Calculated properties

Cs3AgPt2Te4 [Immm] / DFT (r2SCAN) / density ρ: 6.69 g/cm3 / atomization energy per atom: 3.32 eV per atom
matlockite (PbClF) / DFT (r2SCAN) / density ρ: 7.07 g/cm3 [lab value: density = 7.05 g/cm³ (matlockite)]